Ba-Ag-In-Pb compound BaAgIn$_2$Pb in I4mm by DFT-r2SCAN → optical dielectric constant (real part, 633 nm) -5.3, imaginary relative permittivity (2nk) at 633 nm 23
Ba-Pd-Sn compound BaPd$_2$Sn$_2$ in P2$_1$/m by DFT-r2SCAN → optical dielectric constant (real part, 633 nm) -11, imaginary relative permittivity (2nk) at 633 nm 12
Hf2CrCo3 in R-3m by DFT-r2SCAN → optical dielectric constant (real part, 633 nm) -0.85, imaginary relative permittivity (2nk) at 633 nm 32
C1 S4 Se3 Y8 in R$\bar{3}$m by DFT-r2SCAN → optical dielectric constant (real part, 633 nm) -2.7, imaginary relative permittivity (2nk) at 633 nm 4.2